HSE06 hybrid DFT predicts that ScInS3 in I41/amd has a unit cell volume (80 atoms) of 1872 Å³ and a volume per atom of 23.40 Å³.
r2SCAN+rVV10 gives tetragonal SeSnTe₂Tl₄ in No. 140 a unit cell volume (32 atoms) of 968.6 Å³.
PBE+D3 gives rock-salt SrSe in Fm-3m a volume of the unit cell (8 atoms) of 247.4 Å³ and a volume per atom of 30.92 Å³.
rVV10 gives rhombohedral HISeTi in No. 160 a unit-cell volume (hexagonal axes, 12 atoms) of 231.0 Å³ and a volume per atom of 19.25 Å³.
r2SCAN meta-GGA gives orthorhombic LuN₃Sc₂ in No. 71 a unit cell volume (Z = 2) of 145.5 Å³ and a volume per atom of 12.12 Å³.
DFT (PBEsol) gives tetragonal ordered Zn₀.₅Cd₀.₅Sn₃Te₄ in No. 139 a conventional cell volume of 944.2 Å³, a number of atoms in the cell of 32 and a volume per atom of 29.51 Å³.
DFT (PBEsol) predicts that orthorhombic Be₄CdS₂Se₃ in No. 44 has a volume of the conventional unit cell of 351.7 Å³ and a number of atoms in the cell of 20.
r2SCAN meta-GGA gives monoclinic Li₂LuO₄Tl in No. 11 a conventional cell volume (16 atoms) of 191.7 Å³.
r2SCAN+rVV10 predicts that YZr2Sn in Fm-3m has a volume of the conventional unit cell of 372.5 Å³ and a number of atoms in the cell of 16.
DFT (PBEsol) gives orthorhombic Si₈TaTi₂V in No. 21 a volume of the conventional unit cell (24 atoms) of 325.3 Å³.
DFT-LDA gives cubic Ru₂Si in No. 225 a unit-cell volume of 169.5 Å³ and a number of formula units Z of 4.
r2SCAN+rVV10 predicts that Si6ICl2 in C2/m has a cell volume (36 atoms) of 892.8 Å³ and a volume per atom of 24.80 Å³.
HSE06 hybrid DFT gives orthorhombic Au₂BaSnTe₄ in No. 23 a cell volume V of 572.7 Å³ and a number of formula units Z of 2.
r2SCAN meta-GGA gives Bi2Al4O9 in Pbam a cell volume V (Z = 2) of 358.2 Å³.
PW91 predicts that monoclinic AuBr₃Rb in No. 12 has a volume of the conventional unit cell (20 atoms) of 724.4 Å³.
DFT-LDA predicts that cubic MoO₆Sr₂Zn in No. 225 has a conventional cell volume (Z = 4) of 474.1 Å³.
r2SCAN meta-GGA predicts that La2Pd3Si in R-3m has a unit-cell volume (hexagonal axes, Z = 3) of 352.3 Å³.
r2SCAN+rVV10 gives IrSb2 in Pa-3 a unit cell volume of 265.1 Å³ and a number of formula units Z of 4.
PET-OMAD-S (machine-learned potential) gives AgCuScAlS4 in I-4 a conventional cell volume (16 atoms) of 325.7 Å³.
r2SCAN meta-GGA gives trigonal GaO₂Y in No. 156 a volume of the conventional unit cell (Z = 18) of 1030 Å³.
r2SCAN meta-GGA predicts that tetragonal AgGaSr₂ in No. 123 has a conventional cell volume of 117.8 Å³ and a number of formula units Z of 1.
PET-OMAD-S (machine-learned potential) gives tetragonal GaIn₃Sb₄ in No. 115 a cell volume of 264.2 Å³, a number of formula units Z of 1 and a volume per atom of 33.02 Å³.
r2SCAN+rVV10 gives monoclinic Br₂I₂Rb₆Te in No. 12 a unit cell volume (22 atoms) of 1117 Å³ and a volume per atom of 50.79 Å³.
rVV10 gives monoclinic Pt₂S₂Se₄Ta in No. 8 a volume of the unit cell of 386.1 Å³ and a number of formula units Z of 2.